Computed values

Ti2Ta5 (space group I4/mmm, no. 139) was studied in SevenNet-l3i5 (machine-learned potential), where its volume of the conventional unit cell equals 250.6 Å³ and its number of formula units Z equals 2. Within PBE, Ta8W2Al5 (space group Cmmm) is found to have a cell volume V (30 atoms) of 504.6 Å³ and a volume per atom of 16.82 Å³.